Calculated properties

BaPdPtSb2 (I4/mmm) by PBEsol with spin–orbit coupling -> median phonon energy weighted by contribution to the resistivity at 77 K 8.3 meV
trigonal Pt₂Al₃ (No. 164) by PBEsol with spin–orbit coupling -> median phonon energy weighted by contribution to the resistivity at 77 K 13 meV
Mg2AgAu4Zn (P4/mmm) by r2SCAN -> median phonon energy weighted by contribution to the resistivity at 77 K 6.6 meV